First-principles data

Compound	Space group	System	Theory	Remark	Result
RbLiCd3O4(010) surface	Cm, no. 8	5.5 Å thick film	GAM	doubtful: it includes the strain energy of another functional's geometry	surface energy γ 0.68 J m⁻²
V3B4(001) surface	Immm, no. 71	V-terminated, with B beneath	r2SCAN meta-GGA	-	perpendicular relaxation of the outermost vanadium atoms away from the slab's central plane -0.08 angstrom
NiPd5In2Sn4	Immm, no. 71	-	HISS	-	computed VBM–CBM gap 0.00 eV
K3Dy2ErO6	C2/m, no. 12	-	r²SCAN shifted to the HSE06 gap	-	refractive index at 589 nm normal to the ab plane 1.78; index of refraction along a at a wavelength of 589 nm 1.86; n (E ∥ b, λ = 589 nm) 1.86
BaLu2O4	Cmcm, no. 63	for T = 600 K	r2SCAN meta-GGA	-	grain-interior phonon thermal conductivity parallel to a at 100 nm grain size 4.1 W m⁻¹ K⁻¹; lattice thermal conductivity κL of an individual 100 nm crystallite along the b axis 2.4 W m⁻¹ K⁻¹; lattice thermal conductivity κL of an individual 100 nm crystallite along the c axis 2.3 W m⁻¹ K⁻¹
Cd(CH4N2S)2(SCN)2 (bis(thiourea) cadmium thiocyanate)	P-1, no. 2	mobile electrons	HSE06 with spin–orbit coupling	-	Seebeck coefficient S at T = 600 K and doping concentration 1e+18 cm⁻³ -735 μV K⁻¹; Seebeck coefficient S at T = 600 K and doping concentration 1e+19 cm⁻³ -537 μV K⁻¹; Seebeck coefficient S at T = 600 K and doping concentration 1e+20 cm⁻³ -340 μV K⁻¹; Seebeck coefficient S at T = 600 K and doping concentration 1e+21 cm⁻³ -147 μV K⁻¹
MgMnN2	R-3m	-	r2SCAN meta-GGA	-	computed VBM–CBM gap 1.18 eV
diamond cubic Si	Fd-3m	N on Si's site next to a vacancy of Si	HSE06 hybrid DFT	-	binding energy Eb (Fermi level at the valence band maximum, > 0 is attractive) 1.91 eV; binding energy Eb (Fermi level in the middle of the gap, > 0 is attractive) 2.42 eV; binding energy Eb (neutral pair from neutral constituents, > 0 is attractive) 2.42 eV
K3Sb(10-10)/CuGaSe2(101) heterojunction	-	-	r²SCAN+rVV10 with HSE06 band edges	-	valence band offset of K3Sb with respect to CuGaSe2 0.828 eV; conduction band offset of K3Sb with respect to CuGaSe2 0.332 eV
Pt2Be2Tl(112) surface	I4/mmm, no. 139	-	r2SCAN meta-GGA	-	surface energy γ 0.33 J m⁻²
glassy As35Ge15Se50	-	-	r²SCAN+rVV10	a learned potential made the glass	harmonic cV at 500 K 0.319 J g⁻¹ K⁻¹; harmonic cV at 600 K 0.321 J g⁻¹ K⁻¹
BiMgF6	P-31c, no. 163	-	r2SCAN meta-GGA	-	magnetization M 0.00 μ_B/atom
LaNiRu	Imma	-	r2SCAN meta-GGA	-	absolute value of eQV_zz/h at the nickel nucleus 16.4 MHz; highest Ni NQR frequency 8.41 MHz; electric field gradient Vzz at Ru -7.95 ×10²¹ V/m²; EFG asymmetry parameter η at the Ru site 0.69; absolute value of eQV_zz/h at the ruthenium nucleus 88.5 MHz; highest Ru NQR frequency 24.7 MHz
CoSiF6 (cobalt silicofluoride)	R-3, no. 148	-	r²SCAN+U	-	formation enthalpy -3.04 eV per atom
Mg4CdTe5	P3m1, no. 156	-	r²SCAN with spin–orbit coupling	-	undoped Seebeck coefficient at 900 K in the density-of-states scattering model -988 μV K⁻¹
YCoSi	P4/nmm	-	r2SCAN meta-GGA	-	Re(ε) at 633 nm 2.1; imaginary part of the dielectric function at 633 nm 15